HSE06 hybrid DFT gives Ti2TaRh3 (P4/mmm) a unit cell volume (Z = 1) of 89.23 Å³.
SevenNet-0 (machine-learned potential) predicts that titanium(IV) oxide-II (Pbcn) has a volume of the unit cell of 126.0 Å³, a number of formula units Z of 4 and a volume per atom of 10.50 Å³.
MACE-MPA-0 (machine-learned potential) predicts that HfZr3O8 (Amm2) has a volume of the conventional unit cell of 279.7 Å³ and a number of formula units Z of 2.
GGA-PBEsol predicts that CaLaMg4Cu4 (P-1) has a cell volume (10 atoms) of 209.7 Å³.
r2SCAN meta-GGA predicts that Sc2Ti5Al13 (P4/mmm) has a unit cell volume (Z = 1) of 329.0 Å³.
PET-MAD-S 1.6 (machine-learned potential) predicts that In3PAs2 (C222) has a conventional cell volume (Z = 4) of 659.7 Å³ and a volume per atom of 27.49 Å³.
rigid-ion Morse (force field) gives strontium monoxide (P6_3/mmc) a cell volume of 68.67 Å³ and a number of formula units Z of 2.
r2SCAN meta-GGA predicts that Sc2TaFe (Imm2) has a volume of the unit cell of 144.8 Å³, a number of formula units Z of 2 and a volume per atom of 18.10 Å³.
optB88-vdW gives ZrMo2Se8 (P-3m1) a cell volume V (11 atoms) of 320.9 Å³ and a volume per atom of 29.18 Å³.
GGA-PBEsol predicts that orthorhombic tridymite (SiO2) (C2221) has a unit-cell volume of 369.2 Å³ and a number of formula units Z of 8.
PET-OMAD-S (machine-learned potential) predicts that Y4CSeS (Imma) has a volume of the conventional unit cell (Z = 4) of 650.1 Å³ and a volume per atom of 23.22 Å³.
GFN1-xTB (tight binding) gives SnSi2Ge3 (Imm2) a cell volume V of 293.2 Å³, a number of atoms in the cell of 12 and a volume per atom of 24.43 Å³.